DFT results

PuPt2Si2 (space group P4/nmm, No. 129) | PBEsol (remark: not the ground state) | conventional cell volume (Z = 2): 170.8 Å³
Y2O3 (space group C2/m, No. 12) | PBEsol | conventional cell volume: 132.5 Å³ | number of atoms in the cell: 10 | volume per atom: 13.25 Å³